First-principles data

r²SCAN run on PtSi (No. 63) finished: electrical resistivity along the a axis at 300 K = 24 uOhm cm, electrical resistivity along the b axis at 300 K = 38 uOhm cm, electrical resistivity along the c axis at 300 K = 22 uOhm cm [experimental value: PtSi (Pnma): resistivity 30 μΩ cm]
r²SCAN run on Y2AgAu3Al4 (No. 115) finished: electrical resistivity along the a axis at 300 K = 15 uOhm cm, electrical resistivity along the c axis at 300 K = 24 uOhm cm
r²SCAN run on orthorhombic Ni2Si finished: electrical resistivity along the a axis at 300 K = 18 uOhm cm, electrical resistivity along the b axis at 300 K = 17 uOhm cm, electrical resistivity along the c axis at 300 K = 20 uOhm cm [experimental value: resistivity 25 μΩ cm (orthorhombic, approximate)]
r²SCAN run on SrNiGe2 (No. 63) finished: electrical resistivity along the a axis at 300 K = 26 uOhm cm, electrical resistivity along the b axis at 300 K = 51 uOhm cm, electrical resistivity along the c axis at 300 K = 19 uOhm cm
PBEsol with spin–orbit coupling run on CaYPt2 (P4/mmm) finished: electrical resistivity along the a axis at 300 K = 8.3 uOhm cm, electrical resistivity along the c axis at 300 K = 8.5 uOhm cm
GGA-PBEsol run on UPdAs2 (P4/nmm) finished: electrical resistivity along the a axis at 300 K = 26 uOhm cm, electrical resistivity along the c axis at 300 K = 230 uOhm cm